Calculated properties

Al9Sb5Te6 in Pmm2, #25, temperature: 300 | Boltzmann equation in r²SCAN+rVV10 | κ_l,avg (300 K, phonon BTE, r2SCAN) 4.93 W/m-K | minimum over directions of the lattice thermal conductivity (LTC) at room temperature using r²SCAN with a dispersion correction 2.17 W/m-K | maximum-to-minimum directional phonon thermal conductivity ratio at room temperature from vdW-corrected r²SCAN 4.2 | mean relative phonon linewidth at room temperature (dispersion-corrected r2SCAN) 0.6 % | proportion of κ_L due to wave-like phonon tunnelling at room temperature (Boltzmann equation, r2SCAN) 1.74 %